{"compound": "LiYNiSn", "space_group": "F-43m", "method": "r2SCAN+rVV10", "m_h* along the heaviest direction [m₀]": 0.34, "separation ΔE between the top valence band and the next lower band at the hole band edge [eV]": 0.79, "smallest splitting between the lowest and next conduction bands near the conduction band minimum [eV]": 1.92, "minimum energy spacing between the highest and second-highest valence bands near the band edge [eV]": 0.27, "complexity factor N_v*K* for electrons": 13.5}
{"compound": "Ag3TlSe2", "space_group": "No. 12", "method": "r2SCAN+rVV10", "m_h* along the heaviest direction [m₀]": 2.64, "separation ΔE between the top valence band and the next lower band at the hole band edge [eV]": 0.04, "smallest splitting between the lowest and next conduction bands near the conduction band minimum [eV]": 0.29, "minimum energy spacing between the highest and second-highest valence bands near the band edge [eV]": 0.00, "mean effective mass m* of the heavier charge carrier [m₀]": 0.77, "electron–hole directional contrast": 8.5}